Calculated properties

- zincblende cadmium(II) selenide(110) slab (space group F-43m, cubic), 8.6 Å thick film: DFT (PBEsol) theoretical Eg 1.35 eV; vs measured: bulk CdSe (zincblende, F-43m): band gap 1.7 eV (300 K)
- monoclinic KNa4Cl5 (space group C2/m, monoclinic): r2SCAN+rVV10 theoretical Eg 5.84 eV
- cubic MgInCl3 (space group Pm-3m, cubic): r2SCAN+rVV10 theoretical Eg 3.73 eV
- monoclinic KBiO2 (space group C2/c, monoclinic): DFT (r2SCAN) theoretical Eg 2.15 eV